First-principles data

Calculations on SrRh3Sn2 (#183) with DFT (PBEsol) yield a unit-cell volume of 120.0 Å³ and a number of formula units Z of 1.
With DFT (PBEsol), we obtain for YNiAl (#189) a unit cell volume (Z = 3) of 158.6 Å³ and a volume per atom of 17.62 Å³.
With r2SCAN meta-GGA, we obtain for PdCu3Au4 (#123) a volume of the unit cell (Z = 1) of 119.4 Å³.
Calculations on lanthanum monoxide (#225) with optPBE-vdW yield a unit cell volume of 138.6 Å³ and a number of atoms in the cell of 8.
With DFT (PBEsol), we obtain for Mg2GaPN4 (#31) a volume of the unit cell of 176.2 Å³, a number of atoms in the cell of 16 and a volume per atom of 11.01 Å³.
Calculations on La2Ta2O9 (#12) with DFT (PBE) yield a unit-cell volume (26 atoms) of 389.2 Å³.
With r2SCAN meta-GGA, we obtain for RbNa2VO4 (I-42m) a cell volume of 250.1 Å³ and a number of formula units Z of 2.
With PET-OMat-S (machine-learned potential), we obtain for Ru3PtAl4 (Pmmm) a unit cell volume of 109.8 Å³ and a number of formula units Z of 1.
Calculations on Ga5InSb6 (#156) with r2SCAN meta-GGA yield a cell volume of 358.8 Å³ and a number of formula units Z of 1.
Calculations on Ga2AlSb2P (#44) with PET-MAD-S 1.6 (machine-learned potential) yield a volume of the unit cell of 309.3 Å³ and a number of atoms in the cell of 12.
Calculations on SrNiO(BO3) (#62) with r2SCAN+U yield a volume of the unit cell (28 atoms) of 315.3 Å³.
Calculations on Sr4Pd3Cu (Pmm2) with r2SCAN meta-GGA yield a conventional cell volume of 219.7 Å³ and a number of formula units Z of 1.